DFT results

Y3Ir2Cu (space group P4/mmm) / r2SCAN (remark: doubtful) / EPC constant λ 0.280
orthorhombic Nb3Ru (space group #71) / HSE06 / E_f -0.30 eV per atom
hexagonal Ta4ZnC3 (space group #194) / r2SCAN / Im ε_inter at ħω = 3 eV 15 / Im ε_inter at ħω = 5 eV 9.7
orthorhombic La2RhSe (space group #63) / r2SCAN+rVV10 / E_f -1.45 eV per atom
triclinic HgAl2SeTe3 (space group #1) / PET-OMat-S (machine-learned potential) / wavenumber of the lowest-lying optical phonon at the Brillouin zone centre (negative if imaginary) 37.96 cm-1
orthorhombic Pd3PtBi2 (space group #71) / r2SCAN / Im ε_inter at ħω = 0.5 eV 47 / Im ε_inter at ħω = 0.75 eV 50 / Im ε_inter at ħω = 1 eV 53 / Im ε_inter at ħω = 1.25 eV 52 / Im ε_inter at ħω = 1.5 eV 37 / Im ε_inter at ħω = 2 eV 27
BaYCr2O8 (space group C2) / r2SCAN+U / average volume of barium atoms by Bader partitioning 24.7 Å^3 / average volume of yttrium atoms by Bader partitioning 13.1 Å^3 / average volume of chromium atoms by Bader partitioning 7.5 Å^3 / average volume of oxygen atoms by Bader partitioning 18.1 Å^3
orthorhombic Cd3TeS2 (space group #43), point defect S(Te), defect formation energy minimized over growth conditions / r2SCAN+rVV10 with HSE06 band edges / formation energy with the Fermi level at midgap -0.04 eV